Computed values

elpasolite Rb₂NaCuF₆, temperature: 300 / Boltzmann equation in r²SCAN+U (remark: without scattering by spins) / isotropically averaged lattice contribution to the thermal conductivity at 300 K (DFT+U, r2SCAN functional): 2.59 W/mK / lowest directional κL at 300 K (r2SCAN+U, phonon BTE): 2.59 W/mK / r2SCAN+U Boltzmann-transport phonon thermal conductivity anisotropy factor (highest/lowest direction) at T = 300 K: 1.00